DFT results

FeCl₂F₆ (R3̄, #148) by DFT-LDA (remark: another spin order may be lower) => total magnetic moment 2.01 μB per formula unit
ScIn₃Se₆ (P3̄1m, #162) by r2SCAN+rVV10 => total magnetic moment 0.00 μB per formula unit
ZrRuN (P4/nmm, #129) by DFT (PBEsol) => total magnetic moment 0.41 μB per formula unit
FeIr3 (I4/mmm) by r2SCAN+rVV10 => total magnetic moment 3.52 μB per formula unit
La₃WN₅ (P6₃mc, #186) by r2SCAN meta-GGA => total magnetic moment 0.00 μB per formula unit
AgRe8Te8Se8Cl31 (P1) by HSE06+D3 => total magnetic moment 0.00 μB per formula unit
DyH₂ (Fm3̄m, #225) by optB86b-vdW+U+SOC (remark: other calculations of this phase find no net moment) => total magnetic moment 5.04 μB per formula unit
ScGeTe3 (R-3) by r2SCAN+D4 => total magnetic moment 0.00 μB per formula unit